Simulation summary

According to r2SCAN, the (211) Pd13S2 surface [P-1] has a surface energy γ of 1.14 J/m².